| formula | space group | method | result |
|---|---|---|---|
| LaCN2F | Cmcm, #63 | vdW-DF-C09 | conventional cell volume 260.8 Å³; number of atoms in the cell 20 |
| In2AlSb3 | P3m1 | LDA | conventional cell volume 189.2 Å³; number of atoms in the cell 6; volume per atom 31.54 Å³ |
| Cu2SbAsTe2 | Pmn2_1, #31 | r²SCAN | conventional cell volume 318.4 Å³; number of atoms in the cell 12 |
| Cd3Zn3S4Se2 | P3m1, #156 | Stillinger-Weber (force field) | conventional cell volume (12 atoms) 278.7 Å³ |
| Ti5In2Sb | I4/mmm, #139 | r²SCAN | conventional cell volume 292.8 Å³; number of formula units Z 2 |
| L12 TaRh3 | - | TM | conventional cell volume 57.70 Å³; number of atoms in the cell 4 |
| In3I2Cl | C2/m, #12 | r2SCAN+rVV10 | conventional cell volume 807.6 Å³; number of formula units Z 4; volume per atom 33.65 Å³ |
| Cd7S4Se3 | Imm2 | SOGGA | conventional cell volume (28 atoms) 726.3 Å³ |
| Co7PtNi2 | P3m1, #156 | MACE-MPA-0 (machine-learned potential) | conventional cell volume (10 atoms) 116.2 Å³; volume per atom 11.62 Å³ |
| KCN | C2/m | r²SCAN | conventional cell volume 231.1 Å³; number of atoms in the cell 12; volume per atom 19.26 Å³ |
| CoNi3Ge2Si2 | Pm, #6 | PET-OMat-S (machine-learned potential) | conventional cell volume (Z = 1) 102.2 Å³ |
| SrPtGe3 | I4mm, #107 | PET-OMat-S (machine-learned potential) | conventional cell volume (Z = 2) 211.5 Å³ |
| VNbO4 | Pbcn | PET-OMat-S (machine-learned potential) | conventional cell volume 272.2 Å³; number of formula units Z 4 |
| cubic GaV4S8 | - | r²SCAN | conventional cell volume (Z = 4) 913.6 Å³; volume per atom 17.57 Å³ |
| SmThGe2 | Amm2, #38 | r²SCAN | conventional cell volume 201.0 Å³; number of atoms in the cell 8; volume per atom 25.12 Å³ |
| Li3Si | Pm-3m, #221 | MACE-MPA-0 (machine-learned potential) | conventional cell volume 60.46 Å³; number of formula units Z 1 |
| Pt | Fm-3m | GGA-PBEsol | conventional cell volume 60.06 Å³; number of atoms in the cell 4 |
| Ba4CrSe5 | P4/nmm | r2SCAN+rVV10 | conventional cell volume (Z = 2) 655.6 Å³ |
| HfSc2PdCu2Zn3 | Amm2 | r²SCAN | conventional cell volume 293.5 Å³; number of atoms in the cell 18 |
| Ga2AlP3 | P3m1, #156 | r²SCAN | conventional cell volume (Z = 1) 123.4 Å³; volume per atom 20.56 Å³ |
| Pt2NiGa | P4/mmm | r²SCAN | conventional cell volume (Z = 1) 55.00 Å³ |
| Gd2Ni3Si | P6_3/mmc, #194 | r²SCAN | conventional cell volume (Z = 2) 187.7 Å³ |
| MgTiAu2Si2 | P-6m2, #187 | GGA-PBEsol | conventional cell volume (6 atoms) 98.70 Å³ |
| Si3CS8 | C2, #5 | SevenNet-0+D3(BJ) (machine-learned potential) | conventional cell volume 569.2 Å³; number of atoms in the cell 24 |
| Sc4O | I41/amd | r2SCAN+rVV10 | conventional cell volume (Z = 8) 768.8 Å³ |
| trilithium arsenide (Li3As) | P6_3/mmc, #194 | PBEsol+D3 | conventional cell volume (Z = 2) 121.9 Å³ |
| Tl2HfCl2Br4 | C2/m, #12 | GGA-PBEsol | conventional cell volume (Z = 2) 538.1 Å³ |
| Zr2AuCu | Pmm2, #25 | r²SCAN | conventional cell volume (Z = 1) 74.27 Å³ |
| pyroxene SrCoGe2O6 | - | HSE | conventional cell volume 506.4 Å³; number of atoms in the cell 40; volume per atom 12.66 Å³ |
| Co3WN5 | P3m1, #156 | r²SCAN | conventional cell volume 94.14 Å³; number of atoms in the cell 9 |
| Na3AlF6 | P21/c | GGA-PBEsol | conventional cell volume 237.2 Å³; number of atoms in the cell 20 |
| Li2TaSbO6 | P4/m | MACE-MPA-0 (machine-learned potential) | conventional cell volume (Z = 1) 116.2 Å³; volume per atom 11.62 Å³ |